{"compound": "NiP", "space_group": "Cmc21", "system": "(100) facet, P termination above Ni", "method": "DFT (r2SCAN)", "surface energy [J/m2]": 1.0}
{"compound": "MgPdF6", "space_group": "R-3", "system": "(10-10) facet, slab thickness = 5.8 Å", "method": "PET-MAD-S 1.6+D3(BJ) (machine-learned potential)", "surface energy [J/m2]": 1.2}
{"compound": "Ba3Hf5O13", "space_group": "Pmma", "system": "(100) facet", "method": "DFT (r2SCAN)", "surface energy [J/m2]": 1.2}
{"compound": "Zr6N5O", "space_group": "C2/m", "system": "(010) facet, slab thickness = 4.8 Å", "method": "DFT-PBEsol", "surface energy [J/m2]": 3.2}